DFT results

## Ta3Nb2Rh (space group P4/mmm)
GGA-PBEsol results
unit cell volume: 101.4 Å³
number of atoms in the cell: 6

## TaAsO5 (space group P4/nmm)
HSE results
unit cell volume: 179.2 Å³
number of atoms in the cell: 14
volume per atom: 12.80 Å³

## Au3Cu2 (space group Immm)
HSE12 results
unit cell volume (Z = 2): 154.1 Å³

## Sr7PbTa16O48 (space group Cm)
r²SCANh results
volume of the unit cell (Z = 2): 1892 Å³

## ordered Ta0.25Nb0.75P (space group Pmm2)
PET-OMat-S (machine-learned potential) results
unit cell volume (8 atoms): 129.1 Å³
volume per atom: 16.14 Å³

## Zr6CN5 (space group P2/m)
PET-OMat-S (machine-learned potential) results
conventional cell volume (12 atoms): 147.6 Å³
volume per atom: 12.30 Å³

## Gd2Mo4Si5 (space group Ibam)
PBE+U results
unit cell volume: 728.6 Å³
number of atoms in the cell: 44
volume per atom: 16.56 Å³

## Ga3AlAs4 (space group P-4m2)
optB88-vdW results
conventional cell volume: 188.8 Å³
number of formula units Z: 1
volume per atom: 23.60 Å³

## C16H20Br6N6O2Re (space group P-1)
r²SCAN+rVV10 results
unit cell volume (51 atoms): 613.0 Å³

## Y2Se2Te (space group P-3m1)
MACE-MPA-0 (machine-learned potential) results
volume of the conventional unit cell: 146.5 Å³
number of atoms in the cell: 5

## AlGaP2O8 (space group C2)
GAM results
unit cell volume: 362.5 Å³
number of formula units Z: 2

## In3AlGa2N6 (space group Cm)
PET-OMAD-S (machine-learned potential) results
unit cell volume: 318.1 Å³
number of atoms in the cell: 24

## NaBO2 (space group R-3c)
r²SCAN results
volume of the unit cell (hexagonal axes, 72 atoms): 773.3 Å³

## CaCuBi (space group F-43m)
GGA-PBEsol results
unit cell volume (12 atoms): 284.5 Å³

## CaTi2Ga4 (space group I4/mmm)
AM05 results
conventional cell volume (Z = 2): 241.8 Å³

## AlSiO3 (space group P-31m)
vdW-DF2 results
unit cell volume: 114.8 Å³
number of formula units Z: 2
volume per atom: 11.48 Å³